{"compound": "DyCu6O8Cl", "space_group": "Fm-3m", "method": "r2SCAN meta-GGA", "energy above hull [meV/atom]": 0.0, "states at Fermi level [per eV per atom]": 0.11, "unenhanced Sommerfeld coefficient [mJ/(mol K²)]": 4.2, "density [g/cm³]": 6.08, "net moment without 4f moments [μB per formula unit]": 2}